[r2SCAN + SOC] TaFe4Pd (F-43m): local orbital moment on Ta for spin quantisation along the a axis = -0.055 μ_B, local orbital moment on Fe for spin quantisation along the a axis = 0.055 μ_B, local orbital moment on Pd for spin quantisation along the a axis = 0.036 μ_B
[r2SCAN + SOC] Cu3MnTe2S2 (Cmm2): Mn orbital moment for magnetization along the b axis = 0.075 μ_B